| Compound | Symmetry | Functional | HSE06 band gap including spin–orbit coupling [eV] | Signed inversion gap at the HSE06 level (positive if normal, negative if inverted) [eV] | HSE06 topological band gap [eV] |
|---|---|---|---|---|---|
| LuPPt | #216 | HSE06 with spin-orbit coupling | 0.30 | -0.96 | 0.30 |
| CsAu | P63/mmc | HSE06 with spin-orbit coupling | 0.00 | -1.05 | 0.00 |